DFT results

Task: estimate the r2SCAN result for LaGaSe2 (R-3m).
Answer: cell volume V (hexagonal axes, 12 atoms) 356.4 Å³